First-principles data

MoPt3Zn2 (P4/mmm, #123); r2SCAN; E_form -0.5 eV/atom
ordered Hg0.5Cd0.5Te (Pmn21, #31); r2SCAN+rVV10; density of states effective mass for electrons 0.037 mₑ; CB effective density of states at 300 K 1.8e+17 cm⁻³; CB1–CB2 separation 0.88 eV; effective mass (holes) 0.68 mₑ; density of states effective mass of holes 0.87 mₑ; N_V (300 K) 2e+19 cm⁻³
In7As5S3 (R3m, #160), temperature: 300, grain: 50; Boltzmann equation in r2SCAN; BTE-calculated mean phonon thermal conductivity κ_ph at 300 K using the r²SCAN functional 8.84 W m⁻¹ K⁻¹; smallest eigenvalue of the κ_L tensor at 300 K (r2SCAN-BTE) 8.63 W m⁻¹ K⁻¹; max/min LTC anisotropy at 300 K (DFT-r2SCAN + BTE) 1.08; mean fractional phonon linewidth at T = 300 K from r²SCAN Boltzmann transport calculations 1.26 %; fraction of the phonon thermal conductivity carried by interband tunneling at 300 K (r2SCAN BTE) 1.53 %; average lattice thermal conductivity at 300 K for a grain size of 50 nm (BTE, r2SCAN) 2.44 W m⁻¹ K⁻¹
orthorhombic LaScO3(100) deposited on rhombohedral BaTiO3(11-20); r2SCAN+rVV10; ideal work of separation 2.77 J/m²; closest atomic contact across the interface 2.00 angstrom; interfacial dipole -0.06 eV
ScInSe2 (R3m); HSE06; calculated direct gap E_g^dir 1.75 eV; calculated band gap in the presence of spin-orbit coupling 0.37 eV
SrCu3Mn4O12 (Im-3, #204); r2SCAN+U; volume 10 Å³/atom
CeSeCl (P4/nmm, #129); PBEsol+U; density of electronic states g(E) within roughly 0.4 eV on either side of the Fermi level 0.925 states/eV per atom; spin polarisation near the Fermi level 98.31 %; highest spin moment of any atom 0.965 μ_B
hexagonal BN(0001) deposited on orthorhombic MgB4(100); r2SCAN+rVV10; ideal work of separation 0.388 J/m²; closest atomic contact across the interface 2.66 angstrom; interfacial dipole -0.925 eV